{"formula": "monoclinic LiLaAs2", "sg": "P2_1/m, No. 11", "xc": "r2SCAN", "unit cell volume (Z = 2) [Å³]": 177.5}